DFT results

Task: estimate the r2SCAN+rVV10 result for indium telluride (In3Te4) (space group No. 166).
Answer: thermal pressure at 300 K (a) 2.2 MPa/K, thermal pressure at 300 K (b) 2.2 MPa/K and thermal pressure at 300 K (c) 1.6 MPa/K